Computed values

CuSiO₃ in Imm2 / r2SCAN (remark: another spin order may be lower) / net moment m per formula unit: 1.0 μ_B
PdFe₂KI₈ in P1̄ / r²SCAN+U+rVV10 / total spin moment: 0.00 μB per formula unit
zircon-type VCeO₄ / r2SCAN / total spin moment per formula unit: 1.00 μB
Bi₃LaTeO₈ in Cm / r2SCAN / net moment m per formula unit: 0.00 μ_B
Ru₂PtMn₃Sb₃ in P3m1 / PBEsol (remark: another spin order may be lower) / magnetic moment per formula unit: 8.87 μB
BaO3 in Aea2 / r²SCAN+rVV10 / magnetic moment: 0.00 μB/formula unit
VNiO₄ in P2/c / BLYP (remark: another spin order may be lower) / total spin moment: 1.00 μB/formula unit
Hg2ZnTe2Cl2 in I212121 / r²SCAN+rVV10 / net moment m per formula unit: 0.00 μ_B
AlBe₂PN₄ in I4̄2m / r2SCAN / total spin moment per formula unit: 0.00 μB
RuRb₄O₄ in C2/m / PBEsol+SOC (remark: other calculations of this phase find no net moment) / total spin moment: 1.99 μB/formula unit
SnAuLa in P6₃mc / PBEsol / magnetic moment: 0.00 μB per formula unit
VCrFe4 in F-43m / WC (remark: doubtful; another spin order may be lower) / magnetic moment: 9.09 μB/formula unit
MnAs₂O₄ in I4̄ / r²SCAN+U / total spin moment: 0.00 μB per formula unit
Ta₃HfCu₃O₁₂ in P2/c / r2SCAN (remark: the magnetic order is undecided) / net magnetic moment: 2.00 μB/formula unit
Sn₂Ga₂Ca₃ in Immm / r2SCAN / magnetic moment per formula unit: 0.00 μB
Ga2AlP3 in P63mc / r2SCAN / magnetic moment: 0.00 μB/formula unit